{"formula": "MnNp2Cl8", "sg": "#12", "xc": "HSE", "highest Mn on-site moment magnitude within atom-centered spheres [μB]": 4.50, "highest Np on-site moment magnitude within atom-centered spheres [μB]": 3.68}